## AuRhTi4 in #123
r2SCAN meta-GGA results
volume of the conventional unit cell: 96.78 Å³
number of atoms in the cell: 6

## TcUAg2O6 in #148
r2SCAN meta-GGA results
unit cell volume (hexagonal axes): 383.7 Å³
number of atoms in the cell: 30

## Cr3Sn in Pm-3n
LAK results
volume of the unit cell: 111.5 Å³
number of atoms in the cell: 8

## TiCs2Cl4 in #63
r2SCAN meta-GGA results
unit cell volume (Z = 4): 914.2 Å³

## IrMo in #166
r2SCAN meta-GGA results
cell volume (hexagonal axes, Z = 3): 89.23 Å³
volume per atom: 14.87 Å³

## TaCrC2 in #174
DFT-LDA results
unit-cell volume (Z = 3): 121.9 Å³
volume per atom: 10.16 Å³

## MgCl2 in #60
vdW-DF-cx results
unit-cell volume (Z = 4): 255.7 Å³

## ScPdBiSe3 in #11
r²SCAN+rVV10 results
unit cell volume: 273.6 Å³
number of formula units Z: 2